DFT results

CrFeCo2 [No. 12] was studied in MEAM (force field), where its cell volume V equals 181.9 Å³, its number of formula units Z equals 4 and its volume per atom equals 11.37 Å³.